First-principles data

[r2SCAN] HfTiZn2 in P4/mmm: width of the energy range where the principal components of Re ε differ in sign = 0.00 eV, mean ε2 over 800–2500 nm (interband only, no Drude term) = 25
[r2SCAN] AlAs₄In₄P in Imm2, No. 44, +2% uniaxial strain along [100]: lowest zone-center optical phonon frequency (negative if imaginary) = 47.66 cm⁻¹
[HSE06+SOC] Bi₂MgSr₂ in Cmc2₁, No. 36: undoped Seebeck coefficient at 300 K = -539 μV/K, undoped Seebeck coefficient at 600 K = -247 μV/K, undoped Seebeck coefficient at 900 K = -155 μV/K
[r2SCAN] LaSc4Mg5 in P4/mmm: average La Bader charge = 0.52 e, average Sc Bader charge = 0.87 e, average Mg Bader charge = -0.80 e
[r2SCAN+U and HSE06] Gd₅Mo₂O₁₂ in P1, No. 1 (remark: signs depend on the cell's orientation): piezoelectric strain constant d21 = -0.4 pC/N, piezoelectric strain constant d22 = 0.0 pC/N, piezoelectric strain constant d23 = 0.1 pC/N, piezoelectric strain constant d24 = -0.5 pC/N, piezoelectric strain constant d25 = 0.4 pC/N, piezoelectric strain constant d26 = -0.6 pC/N
[r2SCAN+rVV10] Pt₃STe₄Y₈ in R3̄m, No. 166: Fermi-level density of states = 0.67 per eV per atom
[r2SCAN] GaPtS in P2₁, No. 4: dNN(Pt–S) = 2.36 angstrom, dNN(Ga–S) = 2.37 angstrom
[r2SCAN] BrFr₂I₅Rb₄ in C2/m, No. 12: mean high-frequency relative permittivity = 2.646, long-wavelength refractive index n∞ averaged over polarisation directions = 1.627
[r2SCAN+rVV10] In₂MnS₂Se₂ in P1, No. 1, on the lattice of MnGa2S2Se2: highest spin moment of any atom = 4.227 Bohr magnetons
[r2SCAN] Nb₄Zn₃ in P6/mmm, No. 191 (remark: doubtful): density of electronic states g(E) within roughly 0.2 eV on either side of the Fermi level = 0.551 states/eV per atom
[r2SCAN] chekhovichite (Bi₂O₁₁Te₄): elastic modulus c44 = 22.4 GPa, elastic modulus c55 = 20.7 GPa, elastic modulus c66 = 37.1 GPa, elastic modulus c15 = -5.4 GPa, elastic modulus c25 = 11.9 GPa, elastic modulus c35 = 5.1 GPa
[r2SCAN+rVV10] Fe(110) [Im3̄m] on a GaP(110) [F4̄3m] substrate: shortest interatomic distance across the interface = 2.27 angstrom, dipole potential step across the interface = 0.67 eV
[r2SCAN] MoCu3 in Pm-3m, on the lattice of MoZn3: mean NN distance = 2.705 angstrom, average of the 12 shortest interatomic distances from the Cu site = 2.705 angstrom
[r2SCAN] Rh₃ScZr₂ in Immm, No. 71: density of electronic states g(E) within roughly 0.2 eV on either side of the Fermi level = 0.598 states/eV per atom
[r2SCAN] ScZr in C2/m: intensity reflection coefficient at 450 nm = 59 %, intensity reflection coefficient at 550 nm = 58 %, intensity reflection coefficient at 633 nm = 57 %, intensity reflection coefficient at 650 nm = 56 %
[r2SCAN] MnTiV in Amm2, No. 38: net magnetization = 0.22 μB per atom
[r2SCAN] CoPtCu3 in Cm: net magnetization = 0.37 μB per atom
[r2SCAN] Ba₂H₄Pd in Pnma, No. 62: elastic modulus c44 = 24.9 GPa, elastic modulus c55 = 20.3 GPa, elastic modulus c66 = 24.0 GPa
[r2SCAN+rVV10] Cs6PtCl2 in Pnnm: volume = 58.2 Å3/atom
[HSE06+SOC] Ag₂SnTe₃ in Cmc2₁, No. 36: conductivity-to-relaxation-time ratio (undoped, a direction, 300 K) = 0.00044 ×10¹⁸ per Ω m s, conductivity-to-relaxation-time ratio (undoped, a direction, 600 K) = 0.046 ×10¹⁸ per Ω m s, conductivity-to-relaxation-time ratio (undoped, a direction, 900 K) = 0.24 ×10¹⁸ per Ω m s, b-axis electrical conductivity per relaxation time σ/τ of the undoped material at 300 K = 0.00057 ×10¹⁸ per Ω m s, b-axis electrical conductivity per relaxation time σ/τ of the undoped material at 600 K = 0.056 ×10¹⁸ per Ω m s, b-axis electrical conductivity per relaxation time σ/τ of the undoped material at 900 K = 0.32 ×10¹⁸ per Ω m s
[r2SCAN] spinel MgO₄Rh₂ in Fd3̄m, No. 227: average electron effective mass = 0.67 m0
[r2SCAN] Ba2BN2Cl in I4132: r2SCAN Eg w/o SOC = 3.25 eV
[DD-r2SCANH] B₆P in R3̄m, No. 166: theoretical band-gap energy = 3.37 eV; vs experiment: band gap 3.4 eV (rhombohedral, 298 K, indirect)
[r2SCAN+rVV10] P6/mmm La10Si8O3(10-10) on R-3m BaTiF6(01-12): shortest interatomic distance across the interface = 2.37 angstrom, dipole potential step across the interface = -1.70 eV